Computed values

Formula & Space group & Theory & m(Cr) [Bohr magnetons] & m(Ti) [Bohr magnetons] \\
\hline
CrTi2S6 & C2/m, no. 12 & r2SCAN+rVV10 & 2.45 & 0.06 \\